Computed values

## Rb2PbCr2O8 [R-3m]
r2SCAN+rVV10 results
shear modulus G: 20 GPa
Young's modulus: 53 GPa

## Ti4SnB4S [P-6m2]
r2SCAN results
shear modulus G: 151 GPa
Young's modulus: 355 GPa

## Hf2TaB6 [P6/mmm]
PBE results
shear modulus G: 223 GPa
Young's modulus: 523 GPa

## CsLiMoO4 [F-43m]
r2SCAN results
shear modulus G: 13.7 GPa
Young's modulus: 37 GPa